When the κ-Hf9W4Ni(10-10) surface is calculated with the study of adsorption in HSE06+D4 (starting from r2SCAN's structures), the hydrogen adsorption energy E_ads at the HSE06-D4 level is -1.33 eV.